First-principles data

According to r²SCAN, W5Ge3 [I4/mcm] (at 600 K) (remark: metallic, and in good metals electrons carry most of the heat; the lattice part leaves out scattering by electrons, so may be too high) has a lattice thermal conductivity of 2.3 W/(m K), an isotopically pure lattice thermal conductivity of 2.4 W/(m K), a lattice thermal conductivity in 100 nm grains of 2.0 W/(m K), a lattice thermal diffusivity of 0.86 mm²/s, an isochoric heat capacity of 2.70 MJ/(m³ K) and a heat capacity weighted anharmonic linewidth percent of frequency of 3.2.
According to r2SCAN+rVV10, MnIn2Se2S2 [C2] (at 600 K) has a lattice thermal conductivity (a) of 2.0 W/(m K), a lattice thermal conductivity (b) of 2.4 W/(m K) and a lattice thermal conductivity (c) of 2.0 W/(m K).
According to r2SCAN+rVV10, ordered AgAlTe0.5Se1.5 [C2] (at 300 K) has a lattice thermal conductivity of 0.71 W/(m K), an isotopically pure lattice thermal conductivity of 0.71 W/(m K), a lattice thermal conductivity in 100 nm grains of 0.60 W/(m K), a lattice thermal diffusivity of 0.47 mm²/s, an isochoric heat capacity of 1.50 MJ/(m³ K) and a heat capacity weighted anharmonic linewidth percent of frequency of 4.7.
At the r²SCAN level, Sr2NbWN5 [Cmc21] (at 300 K) shows a lattice thermal conductivity of 4.4 W/(m K), an isotopically pure lattice thermal conductivity of 4.4 W/(m K), a lattice thermal conductivity in 100 nm grains of 3.4 W/(m K), a lattice thermal diffusivity of 2.1 mm²/s, an isochoric heat capacity of 2.11 MJ/(m³ K) and a heat capacity weighted anharmonic linewidth percent of frequency of 2.1.
At the r²SCAN level, Hf7ZrO16 [P-1] (at 300 K) shows a lattice thermal conductivity (a) of 9.7 W/(m K), a lattice thermal conductivity (b) of 10 W/(m K) and a lattice thermal conductivity (c) of 9.1 W/(m K).
At the r2SCAN+U level, NiInF6 [P-1] (at 300 K) shows a lattice thermal conductivity (a) of 4.5 W/(m K), a lattice thermal conductivity (b) of 4.9 W/(m K) and a lattice thermal conductivity (c) of 5.6 W/(m K).
According to r2SCAN+U, Ba4Mn3ZrO12 [R-3m] (at 600 K) has a lattice thermal conductivity of 2.9 W/(m K), an isotopically pure lattice thermal conductivity of 2.9 W/(m K), a lattice thermal conductivity in 100 nm grains of 2.4 W/(m K), a lattice thermal diffusivity of 0.99 mm²/s, an isochoric heat capacity of 2.89 MJ/(m³ K) and a heat capacity weighted anharmonic linewidth percent of frequency of 3.1.
According to r2SCAN+U, Ca4NiO6 [R-3c] (at 600 K) has a lattice thermal conductivity (a) of 2.6 W/(m K), a lattice thermal conductivity (b) of 2.6 W/(m K) and a lattice thermal conductivity (c) of 3.4 W/(m K).
At the r²SCAN level, Gd2ZrO5 [Cmcm] (at 600 K) shows a lattice thermal conductivity (a) of 4.8 W/(m K), a lattice thermal conductivity (b) of 3.3 W/(m K) and a lattice thermal conductivity (c) of 5.2 W/(m K).
According to r2SCAN+rVV10, Cs3BiSe3 [P213] (at 300 K) has a lattice thermal conductivity of 0.21 W/(m K), an isotopically pure lattice thermal conductivity of 0.22 W/(m K), a lattice thermal conductivity in 100 nm grains of 0.20 W/(m K), a lattice thermal diffusivity of 0.22 mm²/s, an isochoric heat capacity of 0.97 MJ/(m³ K) and a heat capacity weighted anharmonic linewidth percent of frequency of 5.9.
According to r²SCAN, SnMoO4 [I41md] (at 600 K) has a lattice thermal conductivity of 12 W/(m K), an isotopically pure lattice thermal conductivity of 12 W/(m K), a lattice thermal conductivity in 100 nm grains of 8.2 W/(m K), a lattice thermal diffusivity of 3.7 mm²/s, an isochoric heat capacity of 3.26 MJ/(m³ K) and a heat capacity weighted anharmonic linewidth percent of frequency of 2.1.
According to r2SCAN+U, CuFeF6 [R-3] (at 300 K) has a lattice thermal conductivity (a) of 8.2 W/(m K), a lattice thermal conductivity (b) of 8.2 W/(m K) and a lattice thermal conductivity (c) of 12 W/(m K).
At the r²SCAN level, Sr3Ge2O7 [I4/mmm] (at 300 K) shows a lattice thermal conductivity (a) of 9.1 W/(m K), a lattice thermal conductivity (b) of 9.1 W/(m K) and a lattice thermal conductivity (c) of 5.2 W/(m K).
According to r2SCAN+rVV10, Pd3As2S8 [P-3m1] (at 600 K) has a lattice thermal conductivity of 1.1 W/(m K), an isotopically pure lattice thermal conductivity of 1.1 W/(m K), a lattice thermal conductivity in 100 nm grains of 0.85 W/(m K), a lattice thermal diffusivity of 0.65 mm²/s, an isochoric heat capacity of 1.70 MJ/(m³ K) and a heat capacity weighted anharmonic linewidth percent of frequency of 3.2.
According to r²SCAN, BaMg(SO4)2 [R-3] (at 600 K) has a lattice thermal conductivity (a) of 1.6 W/(m K), a lattice thermal conductivity (b) of 1.6 W/(m K) and a lattice thermal conductivity (c) of 1.1 W/(m K).
At the r2SCAN+rVV10 level, half-Heusler ThRhSb (at 600 K) shows a lattice thermal conductivity of 2.0 W/(m K), an isotopically pure lattice thermal conductivity of 2.0 W/(m K), a lattice thermal conductivity in 100 nm grains of 1.7 W/(m K), a lattice thermal diffusivity of 1.2 mm²/s, an isochoric heat capacity of 1.66 MJ/(m³ K) and a heat capacity weighted anharmonic linewidth percent of frequency of 3.4.